Computed values

Compound & Space group & Case & expt. & Functional & Remark & Result \\
\hline
hexagonal La3CdAlS7 & P63 & evaluated at temperature T = 300 K & - & r2SCAN & - & frequency below which phonons contribute 50% of κ_L 34 cm-1; frequency below which phonons contribute 90% of κ_L 78 cm-1 \\
TaNi2(001) on CrO2(100) & - & - & - & r2SCAN+rVV10 & - & interface separation energy 2.83 J m⁻²; minimum interfacial distance 1.86 Å; contact potential -1.27 eV \\
PtSb(10-11) on InGaSb2(001) [zincblende (100)] & - & - & - & r2SCAN+rVV10 & - & minimum interfacial distance 2.57 Å; interface dipole Δ 0.93 eV \\
Cu2MnGa & Fm-3m & - & - & r2SCAN & - & magnetic moment on the copper atom 0.04 μ_B; magnetic moment on the manganese atom 3.80 μ_B; magnetic moment on the gallium atom -0.06 μ_B \\
m-zirconia & - & (Ti_Zr + Va_Zr) complex & - & HSE06 & the host may rearrange around Ti_Zr–v_Zr(0); the host may rearrange around Ti_Zr–v_Zr(-2); Ti_Zr–v_Zr can rearrange into a lower defect & (0/-2) defect level above the top of the valence band 1.92 eV; (0/-2) defect level below the bottom of the conduction band 3.29 eV \\
monoclinic Ag2ZnGa3 & C2/m & - & - & r2SCAN & metallic, and in good metals electrons carry most of the heat & bulk-to-shear modulus ratio 5.14; longitudinal acoustic velocity 3.55 km s⁻¹; transverse sound velocity 1.40 km s⁻¹; average sound velocity 1.58 km s⁻¹; Debye temperature 184 K; minimum lattice thermal conductivity κ_min 0.54 W m-1 K-1 \\
triclinic Cu(NO3)2·6H2O & P-1 & - & - & r2SCAN+U+rVV10 & - & calculated E_gap 2.7 eV \\
monoclinic Ag6W3O8(TeO3)4 & C2/c & Va_Te defect, at (0.23, 0.37, 0.65), Wyckoff 8f & - & HSE06 & - & (+1/0) defect level above the top of the valence band 0.48 eV; (+1/0) defect level below the bottom of the conduction band 3.41 eV; (0/-1) defect level above the top of the valence band 0.82 eV; (0/-1) defect level below the bottom of the conduction band 3.07 eV \\
rhombohedral potassium nitrate (KNO3) & R3m & - & - & r2SCAN+D3(BJ) & - & calculated E_gap 3.5 eV \\
MgHfZnGa & Pmmm & +0.75% biaxial strain in the (010) plane & - & r2SCAN & - & largest Zn–ligand distance in the first coordination shell 2.989 Å; out-of-plane strain ε_⊥ for the (010) orientation -0.514 % \\
LiICl4 & P21/c & - & - & r2SCAN+rVV10 & - & electron m* at 8° relative to the a axis 0.33 m₀; electron mass 8° off the ab-plane normal 2.1 m₀; effective electron mass in the b direction 22 m₀ \\
LiNiPO4 & Pnma & - & - & r2SCAN+U & - & average QTAIM charge of Li 0.91 e; average QTAIM charge of Ni 1.41 e; average QTAIM charge of P 3.85 e; average QTAIM charge of O -1.54 e \\
Nb2AlC MAX phase & - & (10-11) face, terminated by half a plane of C over Al & - & r2SCAN & - & surface energy σ 2.4 J m⁻² \\
tetragonal LuAg2 & I4/mmm & - & - & r2SCAN & - & real part of the dielectric function at 633 nm 0.47; imaginary part of the relative permittivity at 633 nm 13 \\
orthorhombic AtCl3 & Cmc21 & - & - & LDA (VWN) & - & calculated direct gap E_g,dir 1.139 eV \\
rhombohedral ordered In0.4Al0.6As0.4Sb0.6 & R3m & -1.5% equibiaxial strain in (0001) & - & PBEsol & - & energy relative to the unstrained structure 4.789 meV atom⁻¹; average in-plane stress (tensile positive) -1.816 GPa \\
TiAl3-type TaPd3 & - & - & - & r2SCAN & - & bulk modulus K 231 GPa \\
monoclinic MgCo3P8O24 & C2 & - & - & r2SCAN+U shifted to the HSE06 gap & - & n (λ = 589 nm, E nearly ⊥ bc) 1.62; n (E ∥ b, λ = 589 nm) 1.63; RI at 589 nm (9° from the c axis) 1.65 \\
orthorhombic LaYSi3 & Cmcm & - & - & r2SCAN & - & real part of the dielectric function at 633 nm -3.3; imaginary part of the relative permittivity at 633 nm 17 \\
cubic CsPbBr3(100) on a BaSnO3(100) substrate & - & - & - & r2SCAN+rVV10 with HSE06 band edges & - & VBO (CsPbBr3 relative to BaSnO3) 2.96 eV; CBO (CsPbBr3 relative to BaSnO3) 1.40 eV \\
trigonal ordered NbTe0.5Se1.5 & P3m1 & - & - & r2SCAN+rVV10 & - & first-neighbor distance r(Nb–Se) 2.59 Å; first-neighbor distance r(Nb–Te) 2.80 Å \\
rhombohedral Sc8GeAs3Te4 & R-3m & - & - & r2SCAN & - & bare intraband plasma frequency ħω_p 3.49 eV; lowest principal unscreened plasma frequency 2.63 eV; lowest plasmon excitation energy 16.83 eV; solar absorptance α_s (opaque) 61 %; T_lum (film thickness 10 nm) 41 %; width of the hyperbolic region 0.20 eV \\
Ga3Al2BAs6 & P3m1 & +0.8% biaxial strain in the (0001) plane & - & PET-OMAD-S (machine-learned potential) & without LO-TO splitting & highest Γ-point phonon frequency 619 cm-1 \\
orthorhombic TlPtUSe3 & Cmcm & - & - & r2SCAN+rVV10 & - & calculated E_g (with SOC) 0.00 eV \\
orthorhombic Ti3Pd4Si4 & Immm & - & - & r2SCAN & - & N(E_F) 0.29 per eV per atom \\
tetragonal BeZnSn2As4 & I-4 & Sn_Zn defect, at the chemical potential limit most favorable to the defect & - & r2SCAN with HSE06 band edges & further charges may be stable & E_f(q = +2, E_F = E_VBM) -0.29 eV; E_f(q = +1, E_F = E_VBM) 0.72 eV \\
neodymium orthoferrite perovskite & - & - & ordered moment 4.57 μB (for Fe, 43 K), saturation magnetisation 0.006195 T (weak ferromagnetism of canted antiferromagnet) & r2SCANh & 4f moments left out & maximum magnetic moment on an individual atom 3.93 μ_B; magnetisation μ_0M 0.00 T; energy change from FM to the most stable non-FM ordering -235 meV per magnetic atom \\
tetragonal Sc2MgCo2 & P4/m & - & - & r2SCAN & - & plasma frequency ω_p 3.05 eV; root mean square (RMS) electron velocity on the Fermi surface 4.17 ×10⁵ m/s; resistivity–mean free path product (ρλ) 26.1 ×10⁻¹⁶ Ω m²; smallest principal plasma frequency 2.95 eV; ω_p,max 3.10 eV; figure of merit ρλ along the optimal transport axis 25.6 ×10⁻¹⁶ Ω m² \\
rhombohedral Zn2Al3CrO8 & R-3m & - & - & r2SCAN+U & - & bulk modulus K 208 GPa \\
Nb19Ge5 & P2/m & (22-1) surface & - & r2SCAN & - & surface energy σ 2.1 J m⁻² \\
amorphous SiO2–HfO2 dielectric stack incorporating a layer of B–Na–O with cation fractions of 75% B and 25% Na & - & - & - & r2SCAN & a learned potential made the glass & threshold voltage shift ΔV_th -0.814 V; additional thickness 2.06 Å; ΔE per cation vs. crystalline oxide -0.379 eV \\
CaTe(100) on a SrO2(001) substrate & - & - & - & r2SCAN+rVV10 with HSE06 band edges & - & VBO (CaTe relative to SrO2) 2.39 eV; CBO (CaTe relative to SrO2) -0.29 eV \\